DFT results

r²SCAN run on cesium gadolinium fluoride CsGdF4 (P2_1/m, monoclinic) (remark: the magnetic order is undecided) finished: magnetic moment = 0.00 μB/formula unit
OFR2 run on tantalum osmium silver oxide TaOsAgO6 (P312, trigonal) (remark: another spin order may be lower) finished: net magnetic moment per f.u. = 1.97 μB
r²SCAN run on LiLuGeO4 (Imma) finished: magnetic moment = 0.00 μB/formula unit
r²SCAN run on Y4Si3 (I-43d) finished: magnetic moment = 0.00 μB per formula unit
r²SCAN+rVV10 run on In1 N1 S2 Zn2 (Imm2, orthorhombic) finished: total spin moment = 0.00 μB/formula unit
HLE16 run on Mn3ZnS2Te2 (Pm) finished: magnetic moment = 0.00 μB per formula unit
r²SCAN run on sodium manganese fluoride NaMnF3 (R3, rhombohedral) finished: total magnetic moment = 3.8 μB per formula unit
r²SCAN+rVV10 run on NaGaSe2 (Fdd2) finished: magnetic moment per formula unit = 0.00 μB
PBEsol run on iron titanium oxide Fe2Ti3O8 (C2/m, monoclinic) (remark: another spin order may be lower) finished: magnetic moment per formula unit = 8.00 μB
r²SCAN run on Ba1 Br2 O6 (Fdd2, orthorhombic) finished: magnetic moment = 0.00 μB/formula unit
r²SCAN run on intermetallic MnCo5Ga6 (Immm, orthorhombic) finished: total magnetic moment = 0.00 μB per formula unit
HSE06 run on intermetallic Fe2Ga3 (P-3m1, trigonal) (remark: other calculations of this phase find no net moment) finished: net magnetic moment = 4.81 μB per formula unit
r²SCAN+U run on Mg1 Ni2 O6 Te1 (R3, rhombohedral) finished: net moment per formula unit = 0.00 μB
WC run on V4GaS8 (F-43m) finished: total magnetic moment = 5.00 μB per formula unit
r²SCAN run on intermetallic CrSn (P2_13, cubic) (remark: not the ground state) finished: total spin moment per formula unit = 3.48 μB
r²SCAN+rVV10 run on F2 O1 Ru1 (C2/m, monoclinic) finished: net magnetic moment = 0.17 μB/formula unit